## CsCl-type RuTi, under an applied pressure of 9 GPa
PBEsol results
mean linear thermal expansion coefficient at 300 K: 5.303 10⁻⁶/K
mean Grüneisen parameter at 300 K: 1.573
heat capacity at constant pressure at 300 K: 45.52 J/(mol K)
entropy at 298.15 K: 49.72 J/(mol K)

## ordered KBr0.5Cl0.5 in Cmc2_1, no. 36
a learned potential, harmonic, at constant volume, on a structure that the potential relaxed and DFT didn't results
harmonic heat capacity at 298 K by a learned potential: 48.6 J/(mol K)